{"compound": "BaGeSiS4", "space_group": "P21/m", "system": "As_{Ge} defect", "method": "r2SCAN+rVV10 with HSE06 band edges", "remark": "further charges may be stable", "zero-phonon line (ZPL) for hole capture at q = -1 [eV]": 1.93, "relaxation energy for hole capture in charge state -1 [eV]": 0.64, "mean phonon energy of the q → q + 1 hole-capture transition with q = -1 [meV]": 23, "classical hole capture barrier (q = -1) [eV]": 0.64, "peak emission energy E_em for hole capture at charge -1 (if radiative) [eV]": 1.29, "free-to-bound emission linewidth at room temperature (hole capture in charge state -1) [eV]": 0.44}
{"compound": "Al2Cu2TeS3", "space_group": "C2", "system": "vanadium-on-copper substitution", "method": "r2SCAN with HSE06 band edges", "zero-phonon line (ZPL) for hole capture at q = 0 [eV]": 1.69, "relaxation energy for hole capture in charge state 0 [eV]": 0.54, "mean phonon energy of the q → q + 1 hole-capture transition with q = 0 [meV]": 26, "lower bound on the Huang–Rhys factor S for hole capture in charge state 0": 21.2, "classical hole capture barrier (q = 0) [eV]": 0.61, "peak emission energy E_em for hole capture at charge 0 (if radiative) [eV]": 1.15}
{"compound": "rutile tin(IV) oxide", "system": "N_{i} defect", "method": "DD-RSH-CAM", "remark": "further charges may be stable", "zero-phonon line (ZPL) for electron capture at q = +3 [eV]": 2.25, "mean phonon energy of the q → q − 1 electron-capture transition with q = +3 [meV]": 100, "classical electron capture barrier for charge state +3 [eV]": 0.08}
{"compound": "thoreaulite (Ta2SnO6)", "system": "Ta_{i} defect", "method": "r2SCAN with HSE06 band edges", "zero-phonon line (ZPL) for hole capture at q = +4 [eV]": 1.79, "relaxation energy for hole capture in charge state +4 [eV]": 0.64, "mean phonon energy of the q → q + 1 hole-capture transition with q = +4 [meV]": 58, "lower bound on the Huang–Rhys factor S for hole capture in charge state +4": 11.1, "peak emission energy E_em for hole capture at charge +4 (if radiative) [eV]": 1.14}
{"compound": "AgC3N2H6S", "space_group": "P-1", "system": "Vac_{H} defect, Wyck. 2i, x/a = 0.4, y/b = 0.34, z/c = 0.5", "method": "r2SCAN+rVV10 with HSE06 band edges", "remark": "further charges may be stable", "zero-phonon line (ZPL) for electron capture at q = +1 [eV]": 2.49, "E_rel (e⁻ capture at q = +1) [eV]": 1.19, "mean phonon energy of the q → q − 1 electron-capture transition with q = +1 [meV]": 107, "classical electron capture barrier for charge state +1 [eV]": 0.35, "luminescence band maximum for radiative capture of an electron by the defect with charge +1 [eV]": 1.30, "emission FWHM at room temperature for electron capture in charge state +1 [eV]": 0.86}
{"compound": "Y3O4Br", "space_group": "Cmcm", "system": "Y_{i} defect", "method": "r2SCAN with HSE06 band edges", "zero-phonon line (ZPL) for hole capture at q = +2 [eV]": 4.31, "relaxation energy for hole capture in charge state +2 [eV]": 0.97, "mean phonon energy of the q → q + 1 hole-capture transition with q = +2 [meV]": 54, "lower bound on the Huang–Rhys factor S for hole capture in charge state +2": 18.2, "peak emission energy E_em for hole capture at charge +2 (if radiative) [eV]": 3.34}
{"compound": "Sr3TeS2", "space_group": "Immm", "system": "F_{Te} defect", "method": "r2SCAN+rVV10 with HSE06 band edges", "zero-phonon line (ZPL) for hole capture at q = 0 [eV]": 2.25, "mean phonon energy of the q → q + 1 hole-capture transition with q = 0 [meV]": 22}
{"compound": "monoclinic ScSr2SbO6", "system": "N_{O} defect, Wyck. 4e, frac. coords [0.31, 0.23, 0.03]", "method": "r2SCAN with HSE06 band edges", "zero-phonon line (ZPL) for electron capture at q = 0 [eV]": 3.41, "E_rel (e⁻ capture at q = 0) [eV]": 1.14, "mean phonon energy of the q → q − 1 electron-capture transition with q = 0 [meV]": 58, "Huang–Rhys factor S (lower bound, electron capture, q = 0)": 19.7, "luminescence band maximum for radiative capture of an electron by the defect with charge 0 [eV]": 2.26}
{"compound": "BaSiO3", "space_group": "R-3m", "system": "C on O's site, site 9e at 0.5 0 0", "method": "r2SCAN with HSE06 band edges", "remark": "further charges may be stable", "zero-phonon line (ZPL) for hole capture at q = -1 [eV]": 2.90, "relaxation energy for hole capture in charge state -1 [eV]": 1.27, "mean phonon energy of the q → q + 1 hole-capture transition with q = -1 [meV]": 63, "lower bound on the Huang–Rhys factor S for hole capture in charge state -1": 20.3, "classical hole capture barrier (q = -1) [eV]": 0.52, "peak emission energy E_em for hole capture at charge -1 (if radiative) [eV]": 1.63}
{"compound": "Ca3Al2P4", "space_group": "C2/c", "system": "Al vacancy", "method": "r2SCAN with HSE06 band edges", "remark": "further charges may be stable", "zero-phonon line (ZPL) for hole capture at q = 0 [eV]": 0.98}
{"compound": "Ba2Ge2Te5", "space_group": "Pna21", "system": "Sb on Te's site, site 4a at 0.06 0.68 0.95", "method": "r2SCAN+rVV10 with HSE06 band edges", "zero-phonon line (ZPL) for electron capture at q = 0 [eV]": 0.78, "E_rel (e⁻ capture at q = 0) [eV]": 0.19, "mean phonon energy of the q → q − 1 electron-capture transition with q = 0 [meV]": 15, "Huang–Rhys factor S (lower bound, electron capture, q = 0)": 12.9, "classical electron capture barrier for charge state 0 [eV]": 0.45, "luminescence band maximum for radiative capture of an electron by the defect with charge 0 [eV]": 0.59}
{"compound": "2H-molybdenum(IV) selenide", "system": "H_{i} defect", "method": "r2SCAN+rVV10 with HSE06 band edges", "zero-phonon line (ZPL) for hole capture at q = 0 [eV]": 1.05, "relaxation energy for hole capture in charge state 0 [eV]": 0.14, "mean phonon energy of the q → q + 1 hole-capture transition with q = 0 [meV]": 25, "lower bound on the Huang–Rhys factor S for hole capture in charge state 0": 5.5, "classical hole capture barrier (q = 0) [eV]": 1.50, "peak emission energy E_em for hole capture at charge 0 (if radiative) [eV]": 0.91}